Simulation summary

Fe5 Mn2 O12 (R3) by r2SCAN+U => unit cell volume (hexagonal axes) 563.2 Å³, number of atoms in the cell 57, volume per atom 9.880 Å³